DFT results

compound & symmetry & functional & refractive index at 589 nm for light polarized along a & index of refraction along b at a wavelength of 589 nm & refractive index along the c axis at 589 nm \\
\hline
orthorhombic zinc cobalt bromide (Zn$_{2}$CoBr$_{6}$) & Ibam, no. 72 & r²SCAN+U+rVV10 shifted to the HSE06 gap & 1.90 & 1.87 & 1.87 \\